| compound | symmetry | system | method | remark | result |
|---|---|---|---|---|---|
| Sc3PdN | I4/mcm | - | HISS | - | density of states within about 0.2 eV of the Fermi level 0.643 states/eV per atom |
| HfTi2Zn9 | R-3m | - | r2SCAN | - | shear modulus 70.4 GPa; Young's modulus 176 GPa; Poisson ratio 0.25; density 8.00 g/cm³; hydrostatic bulk modulus 118 GPa; universal anisotropy index 0.05 |
| Rb2PtBr3Cl | Amm2 | - | r²SCAN+rVV10 | - | distance to the next valence band 0.04 eV |
| C8H8O14P2Sn4 | P21/c | - | r²SCAN+rVV10 | - | distance to the next valence band 0.00 eV |
| rutile SnO2 | P42/mnm | Ta on Sn's site next to a vacancy of Sn | HSE06 | Ta_Sn–v_Sn can rearrange into a lower defect; v_Sn can rearrange into a lower defect | binding energy (positive if they attract) (Ta_Sn(+1) + v_Sn(-3) → Ta_Sn–v_Sn(-2)) 2.75 eV |
| VAu4 | I4/mmm | +1.5% biaxial strain in the (001) plane | MACE-MPA-0 (machine-learned potential) | - | volume 17.3 Å³/atom |
| Zn2PtNiZr2Mg2 | P-4m2 | - | r2SCAN | - | mean Bader basin volume (Mg) 5.6 Å³; mean Bader basin volume (Zr) 14.9 Å³; mean Bader basin volume (Ni) 22.9 Å³; mean Bader basin volume (Pt) 29.2 Å³; mean Bader basin volume (Zn) 19.9 Å³ |
| Ga5Rh2La5 | C2/m | - | r2SCAN | - | plasma frequency 2.44 eV; rms Fermi velocity 2.63 ×10⁵ m/s; resistivity times mean free path 23.7 ×10⁻¹⁶ Ω m²; lowest plasma frequency 2.20 eV; highest plasma frequency 2.58 eV; resistivity times mean free path along best axis 20.9 ×10⁻¹⁶ Ω m² |
| LuPd (100) deposited on FeS2 (100) | - | - | r²SCAN+rVV10 with HSE06 band edges | this method failed a lab check: a barrier's change between two metals on one substrate | electron barrier 0.519 eV; hole barrier 1.72 eV |
| In6AlN7 | I-4m2 | - | PET-MAD-S 1.6 (machine-learned potential) | - | lowest optical phonon at the zone centre (negative if imaginary) 64.25 cm⁻¹; mean lattice thermal conductivity at 300 K 58.26 W/(m K); lattice thermal conductivity across the c axis at 300 K 68.89 W/(m K); mean lattice thermal conductivity at 300 K with a single isotope of each element 58.67 W/(m K) |
| AlIn2P2As | P3m1 | under biaxial strain of -4.5% in the (0001) plane, other dimensions fixed | r2SCAN | - | calculated smallest direct gap 1.773 eV |
| Pd2Pt4In2B | I4/mmm | - | r2SCAN | - | shear modulus 30.1 GPa; Young's modulus 85.8 GPa; Poisson ratio 0.43; density 14.8 g/cm³; hydrostatic bulk modulus 196 GPa; universal anisotropy index 3.4 |